Within r²SCAN+rVV10, KYS2 [P63/mmc] is found to have a unit cell volume (Z = 2) of 204.2 Å³ and a volume per atom of 25.52 Å³. TaNb$_{5}$W$_{4}$Co$_{2}$ [I4mm] was studied in PET-OMat-S (machine-learned potential), where its unit cell volume equals 392.0 Å³ and its number of atoms in the cell equals 24. Fe4MnCo2Pt [P4/mmm] was studied in PBE, where its unit cell volume equals 98.05 Å³ and its number of atoms in the cell equals 8. TiCl$_{2}$ [P-3m1] was studied in LDA, where its unit cell volume (Z = 1) equals 53.50 Å³ and its volume per atom equals 17.83 Å³. PB$_{3}$O$_{6}$ [C2] was studied in LDA, where its unit cell volume equals 196.4 Å³ and its number of atoms in the cell equals 20. C15b-type YbCu$_{4}$In was studied in r2SCAN, where its unit cell volume (Z = 4) equals 366.2 Å³. Within r2SCAN, HfRuGa$_{2}$ [Cmcm] is found to have a unit cell volume (Z = 4) of 259.6 Å³. CuZnPdF$_{6}$ [C2/c] was studied in r²SCAN+U, where its unit cell volume equals 438.8 Å³ and its number of atoms in the cell equals 36.